First-principles data

Q: What does r²SCAN with independent particles and HSE06's gap, at long wavelengths give for CuSbSeTe (Pnma)?
A: The long-wavelength birefringence in the independent-particle approximation is 0.312 and the independent-particle refractive index in the long-wavelength limit is 3.71.

Task: estimate the r²SCAN with independent particles and HSE06's gap, at long wavelengths result for beta-MoO₄Zn.
Answer: long-wavelength birefringence in the independent-particle approximation 0.195 and independent-particle refractive index in the long-wavelength limit 2.32

Q: What does r²SCAN with independent particles and HSE06's gap, at long wavelengths give for MnO₃Zn (R-3)?
A: The long-wavelength birefringence in the independent-particle approximation is 0.096 and the independent-particle refractive index in the long-wavelength limit is 2.43.